wurtz-stannite Ag2CdSiS4 | r2SCAN | electron Frohlich coupling 0.612 | electron polaron binding 19 meV | electron polaron mass 0.25 m_e | hole Frohlich coupling 1.32 | hole polaron binding 42 meV | hole polaron mass 1.3 m_e
Ga5 La3 O14 Si1 in No. 143 | r2SCAN | electron Frohlich coupling 2.71 | electron polaron binding 136 meV | electron polaron mass 0.76 m_e | mean longitudinal polar phonon 48 meV
monoclinic ScOF in No. 14 | r2SCAN | electron Frohlich coupling 4.81 | electron polaron binding 404 meV | hole Frohlich coupling 4.44 | hole polaron binding 368 meV | mean longitudinal polar phonon 78 meV
Ca4 Ge1 N4 in No. 2 | r2SCAN | electron Frohlich coupling 1.08 | electron polaron binding 69 meV | electron polaron mass 0.44 m_e | mean longitudinal polar phonon 63 meV
Ba2AgCuTe2F2 in P-4m2 | r2SCAN | electron Frohlich coupling 1.77 | electron polaron binding 39 meV | electron polaron mass 0.50 m_e | hole Frohlich coupling 3.11 | hole polaron binding 71 meV
Ca2 O4 Pb1 in No. 55 | r2SCAN | electron Frohlich coupling 1.56 | electron polaron binding 96 meV | electron polaron mass 0.54 m_e | hole Frohlich coupling 3.72 | hole polaron binding 241 meV | hole polaron mass 6.6 m_e
Al1 Ir1 Mg1 Zr1 in No. 216 | r2SCAN | electron Frohlich coupling 0.737 | electron polaron binding 20 meV | electron polaron mass 1.4 m_e | hole Frohlich coupling 0.553 | hole polaron binding 15 meV | hole polaron mass 0.85 m_e
P3 Sb1 Sn2 Zn2 in No. 5 | r2SCAN+rVV10 and r2SCAN | electron Frohlich coupling 0.067 | electron polaron binding 2.5 meV | electron polaron mass 0.084 m_e | hole Frohlich coupling 0.128 | hole polaron binding 4.8 meV | mean longitudinal polar phonon 37 meV
K3InP2 in Ibam | r2SCAN+rVV10 and r2SCAN | electron Frohlich coupling 0.925 | electron polaron binding 23 meV | electron polaron mass 0.23 m_e | hole Frohlich coupling 2.77 | hole polaron binding 71 meV | hole polaron mass 3.1 m_e
B2 Ba1 Ge1 O6 in No. 148 | r2SCAN | electron Frohlich coupling 4.39 | electron polaron binding 258 meV | electron polaron mass 4.3 m_e | hole Frohlich coupling 6.31 | mean longitudinal polar phonon 57 meV
AgAlSeS in Cc | r2SCAN | electron Frohlich coupling 0.482 | electron polaron binding 18 meV | electron polaron mass 0.22 m_e | hole Frohlich coupling 1.04 | hole polaron binding 38 meV | mean longitudinal polar phonon 36 meV
Hf2 Pd1 Ru1 Sb2 in No. 122 | r2SCAN | electron Frohlich coupling 0.342 | electron polaron binding 9.9 meV | electron polaron mass 0.78 m_e | hole Frohlich coupling 0.314 | hole polaron binding 9.1 meV | mean longitudinal polar phonon 29 meV
Ba1 In1 O5 Ta1 in No. 15 | r2SCAN | electron Frohlich coupling 2.36 | electron polaron binding 143 meV | electron polaron mass 0.76 m_e | hole Frohlich coupling 6.43 | mean longitudinal polar phonon 59 meV
Bi2 Cu1 O6 Sb1 in No. 14 | r2SCAN | electron Frohlich coupling 3.06 | electron polaron binding 123 meV | electron polaron mass 1.8 m_e | mean longitudinal polar phonon 38 meV
F7 Sn1 Y1 in No. 4 | r2SCAN | electron Frohlich coupling 4.82 | electron polaron binding 248 meV | electron polaron mass 2.9 m_e | hole Frohlich coupling 24.7 | mean longitudinal polar phonon 48 meV
CrO2F2 in P21/c | r2SCAN+rVV10 and r2SCAN | electron Frohlich coupling 7.23 | hole Frohlich coupling 11.2 | mean longitudinal polar phonon 41 meV